Computed values

1. CoW$_{2}$ (I4/mcm): EAM (force field) unit cell volume (Z = 4) 173.7 Å³, volume per atom 14.48 Å³